{"compound": "orthorhombic Hf-Cu-Al compound HfCu7Al5", "space_group": "Imm2", "method": "DFT (r2SCAN)", "E_hull [meV per atom]": 16, "atomization energy per atom [eV/atom]": 4.27, "N(E_F) [per eV per atom]": 0.26, "band value of the electronic specific heat coefficient [mJ/(mol K²)]": 8.1, "volumetric mass density [g/cm^3]": 7.20, "formation energy per atom including spin-orbit coupling [eV/atom]": -0.297}
{"compound": "triclinic Y-Rh-Au compound Y3RhAu", "space_group": "P-1", "method": "DFT (r2SCAN)", "E_hull [meV per atom]": 91, "atomization energy per atom [eV/atom]": 4.94, "N(E_F) [per eV per atom]": 0.70, "band value of the electronic specific heat coefficient [mJ/(mol K²)]": 8.25, "volumetric mass density [g/cm^3]": 7.48, "formation energy per atom including spin-orbit coupling [eV/atom]": -0.711}
{"compound": "D019 trinickel aluminide (Ni3Al)", "method": "DFT (r2SCAN)", "E_hull [meV per atom]": 19, "atomization energy per atom [eV/atom]": 4.79, "N(E_F) [per eV per atom]": 0.69, "band value of the electronic specific heat coefficient [mJ/(mol K²)]": 6.52, "volumetric mass density [g/cm^3]": 7.66, "measured": "Ni3Al (L1_2, Pm-3m): cohesive energy = 4.62 eV per atom; Ni3Al (Pm-3m): Sommerfeld coefficient = 35.732 mJ/(mol K²), density = 7.45 g/cm³"}
{"compound": "DyCo2Ge2", "space_group": "I4/mmm", "method": "DFT (r2SCAN)", "E_hull [meV per atom]": 0.0, "N(E_F) [per eV per atom]": 0.49, "band value of the electronic specific heat coefficient [mJ/(mol K²)]": 5.75, "volumetric mass density [g/cm^3]": 9.01, "total magnetic moment without the 4f contribution [μB per formula unit]": 0.00}
{"compound": "tetragonal Ta-Nb-Sn compound TaNbSn", "space_group": "I4mm", "method": "DFT (r2SCAN)", "E_hull [meV per atom]": 34, "atomization energy per atom [eV/atom]": 6.00, "N(E_F) [per eV per atom]": 0.39, "band value of the electronic specific heat coefficient [mJ/(mol K²)]": 2.73, "volumetric mass density [g/cm^3]": 11.41, "formation energy per atom including spin-orbit coupling [eV/atom]": -0.117}
{"compound": "trigonal AsLaMnO6", "space_group": "P312", "method": "r²SCAN, quasi-harmonic to first order, at constant pressure, with the electrons' part, if any", "C_p(300 K) from r2SCAN [J/(mol K)]": 162.9}
{"compound": "monoclinic calcium iridium oxide (Ca3IrO6)", "space_group": "P2_1/c", "method": "DFT (r2SCAN)", "phonon contribution to the entropy (T = 50 K) [J/(mol K)]": 12, "phonon contribution to the entropy (T = 100 K) [J/(mol K)]": 49, "phonon contribution to the entropy (T = 200 K) [J/(mol K)]": 133, "phonon contribution to the entropy (T = 298 K) [J/(mol K)]": 205, "phonon contribution to the entropy (T = 600 K) [J/(mol K)]": 357, "phonon contribution to the entropy (T = 1000 K) [J/(mol K)]": 479}
{"compound": "trigonal tantalum titanium nitride (TaTiN)", "space_group": "P31m", "method": "PBEsol+DMFT", "electronic specific heat coefficient [mJ/(mol K²)]": 2.436}
{"compound": "orthorhombic Sr-Cu-Ga compound Sr3Cu2Ga2", "space_group": "Pbcm", "method": "DFT (r2SCAN)", "E_hull [meV per atom]": 55, "atomization energy per atom [eV/atom]": 2.96, "N(E_F) [per eV per atom]": 0.52, "band value of the electronic specific heat coefficient [mJ/(mol K²)]": 8.68, "volumetric mass density [g/cm^3]": 4.97}
{"compound": "orthorhombic sodium lithium beryllium fluoride (NaLiBeF4)", "space_group": "Pnma", "method": "DFT (r2SCAN)", "heat capacity at constant volume (50 K) [J/(mol K)]": 19.6, "heat capacity at constant volume (100 K) [J/(mol K)]": 59.5, "heat capacity at constant volume (200 K) [J/(mol K)]": 109.9, "heat capacity at constant volume (298 K) [J/(mol K)]": 134.4, "heat capacity at constant volume (600 K) [J/(mol K)]": 161.0, "heat capacity at constant volume (1000 K) [J/(mol K)]": 169.4}
{"compound": "cubic Hf-Rh-Ir-Zn compound HfRhIrZn", "space_group": "F-43m", "method": "DFT (r2SCAN)", "E_hull [meV per atom]": 0.0, "atomization energy per atom [eV/atom]": 5.96, "N(E_F) [per eV per atom]": 0.11, "band value of the electronic specific heat coefficient [mJ/(mol K²)]": 1.04, "volumetric mass density [g/cm^3]": 14.66, "formation energy per atom including spin-orbit coupling [eV/atom]": -0.855}
{"compound": "cubic scandium cobalt silicide (Sc4Co7Si6)", "space_group": "Im-3m", "method": "DFT (r2SCAN)", "E_hull [meV per atom]": 36, "atomization energy per atom [eV/atom]": 5.21, "N(E_F) [per eV per atom]": 0.47, "band value of the electronic specific heat coefficient [mJ/(mol K²)]": 18.9, "volumetric mass density [g/cm^3]": 5.64}
{"compound": "tetragonal Sc-Pd-In compound ScPd12In3", "space_group": "P4/mmm", "method": "DFT (r2SCAN)", "E_hull [meV per atom]": 17, "atomization energy per atom [eV/atom]": 4.35, "N(E_F) [per eV per atom]": 0.70, "band value of the electronic specific heat coefficient [mJ/(mol K²)]": 26.2, "volumetric mass density [g/cm^3]": 10.87}
{"compound": "orthorhombic Ba-Au-Ga compound BaAu5Ga2", "space_group": "Pnma", "method": "DFT (r2SCAN)", "E_hull [meV per atom]": 0.0, "atomization energy per atom [eV/atom]": 3.62, "N(E_F) [per eV per atom]": 0.31, "band value of the electronic specific heat coefficient [mJ/(mol K²)]": 5.92, "volumetric mass density [g/cm^3]": 12.63, "formation energy per atom including spin-orbit coupling [eV/atom]": -0.515}
{"compound": "cubic Ba-Mg compound BaMg", "space_group": "Pm-3m", "method": "DFT (r2SCAN)", "direction-averaged CLTE at room temperature [10⁻⁶/K]": 18.61, "average Grüneisen parameter at room temperature": 0.937, "Cp (300 K) [J/(mol K)]": 50.96, "entropy at 298.15 K [J/(mol K)]": 98.68}
{"compound": "monoclinic ClIPu", "space_group": "C2/m", "method": "r²SCAN+rVV10", "E_hull [meV per atom]": 75, "atomization energy per atom [eV/atom]": 3.95, "N(E_F) [per eV per atom]": 0.70, "band value of the electronic specific heat coefficient [mJ/(mol K²)]": 4.92, "volumetric mass density [g/cm^3]": 6.87, "formation energy per atom including spin-orbit coupling [eV/atom]": -1.729}